First-principles data

Calculations on C10H20MgO12 (P-1) with r²SCAN+rVV10 yield a volume of the conventional unit cell (43 atoms) of 355.2 Å³ and a volume per atom of 8.260 Å³.